Calculated properties

When Zr2PtIn (P4/mmm) is calculated with r2SCAN, the mean interband ε2 from 800 to 2500 nm is 36. When orthorhombic ScZrRu (Cmcm, orthorhombic) is calculated with r2SCAN, the mean interband ε2 from 800 to 2500 nm is 34. When monoclinic Pd2Cu5Au5 (C2/m, monoclinic) is calculated with r2SCAN, the mean interband ε2 from 800 to 2500 nm is 29. We ran r2SCAN on rhombohedral SrCaLa2In4 (R-3m, rhombohedral) and found that its mean interband ε2 from 800 to 2500 nm is 21. When orthorhombic Ta2Rh5Pt (Pbam, orthorhombic) is calculated with r2SCAN, the mean interband ε2 from 800 to 2500 nm is 27. We ran r2SCAN on rhombohedral NiPt3 (R-3m, rhombohedral) and found that its mean interband ε2 from 800 to 2500 nm is 59. When tetragonal Zr4AlAs (P4/mcc, tetragonal) is calculated with r2SCAN, the mean interband ε2 from 800 to 2500 nm is 36. We ran r2SCAN on cubic BaSr7Nb8O24 (Pm-3m, cubic) and found that its mean interband ε2 from 800 to 2500 nm is 0.26.